Calculated properties

Calculations on zinc-blende InP (space group F-43m) with PET-OMat-S (machine-learned potential) yield a cell volume V of 211.6 Å³, a number of formula units Z of 4 and a volume per atom of 26.45 Å³.
Calculations on Ra2NbMoO6 (space group Fm-3m) with DFT-r2SCAN yield a cell volume (40 atoms) of 569.2 Å³.
Calculations on BaO (space group P6_3/mmc) with rev-vdW-DF2 yield a unit-cell volume of 103.2 Å³, a number of formula units Z of 2 and a volume per atom of 25.80 Å³.
Calculations on CaCu2Al3 (space group P6/mmm) with DFT-r2SCAN yield a unit-cell volume (Z = 1) of 101.6 Å³.
Calculations on Ge4Pb2SiTa (space group P-42m) with DFT-PBEsol yield a cell volume (Z = 1) of 214.6 Å³.
With DFT-r2SCAN, we obtain for As2HfP2Ti3 (space group P3m1) a unit cell volume of 135.0 Å³ and a number of formula units Z of 1.
Calculations on BiGaO3 (space group Pcca) with DFT-r2SCAN yield a unit cell volume (Z = 4) of 278.4 Å³.
With r2SCAN+SOC, we obtain for TaTiGe2 (space group P2/m) a conventional cell volume of 65.20 Å³ and a number of formula units Z of 1.